CuGaSe<sub>2</sub> (101) covered by ZnGeP<sub>2</sub> (101), lattice match 2 was studied in r2SCAN+rVV10 with HSE06 band edges (remark: this method missed its lab check), where its conduction band offset ΔE<sub>c</sub> (positive if lower in the substrate) equals 0.62 eV.
trigonal GeO<sub>2</sub> (10-10) covered by ZnAl<sub>2</sub>O<sub>4</sub> (111) was studied in r2SCAN+rVV10 with HSE06 band edges, where its conduction band offset ΔE<sub>c</sub> (positive if lower in the substrate) equals 1.36 eV.